We ran OFR2 on Ba₂ScSnO₆ (Fm3̄m) and found that its unit-cell volume (40 atoms) is 569.3 Å³ and its volume per atom is 14.23 Å³.